Computed values

compound	symmetry	functional	constant-volume specific heat capacity at 298 K [kJ/(kg K)]
Ba4PdO6	R-3c	r2SCAN	0.317
hexagonal K6CoSe4	P63mc, no. 186	r2SCAN+rVV10	0.437
trigonal SrRuSbO6	P312, no. 149	r2SCAN	0.414
triclinic Gd3AlCrS7	P1, no. 1	r2SCAN	0.350